Calculated properties

## C14H16CdN10O8 [#2]
r2SCAN+rVV10 results
⟨q_Bader⟩(Cd): 1.35 e
⟨q_Bader⟩(C): 0.56 e
⟨q_Bader⟩(O): -1.26 e
⟨q_Bader⟩(N): -0.62 e
⟨q_Bader⟩(H): 0.45 e

## cubic CdO(100)/cubic BP(110) interface
r2SCAN+rVV10 results
ideal work of separation: 1.61 J/m2
closest atomic contact across the interface: 1.45 Å